First-principles data

| Formula | Space group | Case | Method | Remark | Result | measured |
|---|---|---|---|---|---|---|
| TaMoAuAl₅ | Pmm2 | (100)-plane biaxial strain: -0.5% | PBEsol+DMFT | - | Sommerfeld constant 5.592 mJ/(mol K²) | - |
| TiNiGe | P6̄2m | - | PBEsol+DMFT | - | Sommerfeld constant 5.751 mJ/(mol K²) | - |
| Ba₂TaVO₆ | I4/mmm | - | r2SCAN+U | - | S_vib(50 K) 14 J/(mol K); S_vib(100 K) 56 J/(mol K); S_vib(200 K) 145 J/(mol K); S_vib(298 K) 219 J/(mol K); S_vib(600 K) 374 J/(mol K); S_vib(1000 K) 496 J/(mol K) | - |
| CdAs₂ | P4₁2₁2 | - | r2SCAN+rVV10 | - | Cv(50 K) 28.2 J/(mol K); Cv(100 K) 50.7 J/(mol K); Cv(200 K) 66.6 J/(mol K); Cv(298 K) 70.8 J/(mol K); Cv(600 K) 73.8 J/(mol K); Cv(1000 K) 74.4 J/(mol K) | - |
| TiVFeCo | F4̄3m | +1.6% (001) biaxial strain, out-of-plane dimension fixed | PBEsol+DMFT | - | Sommerfeld constant 35.492 mJ/(mol K²) | - |
| Ga₁₃.₉In₁₂.₁Sn₁₁.₇O₆₂.₃ glass | - | - | r2SCAN+rVV10 | a learned potential made the glass | vibrational contribution to the entropy at 300 K 2.45 k_B per atom; phonon zero-point energy 67.1 meV atom⁻¹ | - |
| InV₂O₆ | P2₁/m | double counting: following, bands: pbesol, kelvin: 600 | PBEsol+DMFT at 600 K | - | magnetic-ion contribution to the states at the poorer edge of the DMFT gap (0 if there is no gap or a wide band sets it) 0.00 %; electronic heat capacity coefficient by DMFT 25.2 mJ/(mol K²) | - |
| Sc₃Co₈Zn | R3m | - | r2SCAN meta-GGA | - | energy above the hull (EAH) 0.0 meV atom⁻¹; cohesive energy Ec 4.50 eV atom⁻¹; Fermi-level density of states 0.95 per eV per atom; Sommerfeld parameter γ from the bare DOS at EF 26.9 mJ/(mol K²); theoretical density 6.97 g/cm^3 | - |
| Sr₄AgAu | P4/mmm | - | r2SCAN meta-GGA | - | energy above the hull (EAH) 84 meV atom⁻¹; cohesive energy Ec 2.56 eV atom⁻¹; Fermi-level density of states 0.82 per eV per atom; Sommerfeld parameter γ from the bare DOS at EF 11.52 mJ/(mol K²); theoretical density 4.73 g/cm^3; E_form (SOC) -0.322 eV atom⁻¹ | - |
| VPt | P4/mmm | - | PBEsol+DMFT | - | Sommerfeld constant 4.666 mJ/(mol K²) | - |
| PrTiN2 | Pmmn | - | r2SCAN, harmonic | - | upper-to-lower edge frequency ratio of the lowest phonon band gap (r2SCAN, 1 if no gap) 1.04; DFT-r2SCAN zero point energy 60.2 meV atom⁻¹; vibrational contribution to the entropy at 298 K using the r²SCAN functional 83.6 J/(mol K) | - |
| NaCl-type YAs | - | - | r2SCAN meta-GGA | - | directionally averaged linear coefficient of thermal expansion (CTE) at 300 K 9.625 ppm/K; macroscopic Grüneisen parameter at 300 K 1.480; isobaric heat capacity at 300 K 48.12 J/(mol K); S(298.15 K) 67.60 J/(mol K) | - |
| ScHfCoZn | P4mm | - | r2SCAN meta-GGA | - | energy above the hull (EAH) 60 meV atom⁻¹; cohesive energy Ec 4.50 eV atom⁻¹; Fermi-level density of states 0.53 per eV per atom; Sommerfeld parameter γ from the bare DOS at EF 4.96 mJ/(mol K²); theoretical density 8.49 g/cm^3; E_form (SOC) -0.353 eV atom⁻¹ | - |
| Cr₂AlC MAX phase | - | u: 3.0, double counting: fixed, bands: pbesol, kelvin: 600 | PBEsol+DMFT at 600 K with U = 3 eV and a fixed double counting, paramagnetic | - | DMFT gap in the paramagnetic phase 0.0 eV; DMFT mass enhancement 1.28; Sommerfeld coefficient γ per formula unit from DMFT 9.3 mJ/(mol K²); maximum persistent local magnetic moment along one axis in the paramagnetic state (DMFT) 0.34 μB; largest instantaneous local magnetic moment along one axis from DMFT 1.921 μB | Cr2AlC (MAX phase, P63/mmc): band gap 0 eV (a metal, no gap), Sommerfeld coefficient 16.2 mJ/(mol K²) (low-temperature heat capacity) |
| Sr₂Ag₂Al | C2/m | - | r2SCAN meta-GGA | - | energy above the hull (EAH) 32 meV atom⁻¹; cohesive energy Ec 2.85 eV atom⁻¹; Fermi-level density of states 0.61 per eV per atom; Sommerfeld parameter γ from the bare DOS at EF 7.15 mJ/(mol K²); theoretical density 4.96 g/cm^3 | - |
| VNiAs | Pnma | - | PBEsol+DMFT | - | Sommerfeld constant 6.072 mJ/(mol K²) | - |